Simulation summary

Within DFT (PBE), Cs3In4Bi4 [I4/mmm] is found to have a crystallographic density Dx of 6.04 g/cm³, a cohesive energy per atom of 2.25 eV atom⁻¹ and an electronic density of states at the Fermi level N(EF) of 0.28 per eV per atom.
Within r²SCAN+rVV10 with independent particles and HSE06's gap, 2H β-gallium selenide is found to have an ion-clamped dielectric constant within the independent-particle approximation (IPA) of 7.20, a variation of the optical absorption onset with polarisation of 1.30 eV, a photovoltaic efficiency limit for an absorber thickness of 500 nm of 18.3 % and an optical absorption coefficient α at 589 nm of 1.05 per μm. In the lab, it shows an electronic permittivity of 5.76 (hexagonal, along c).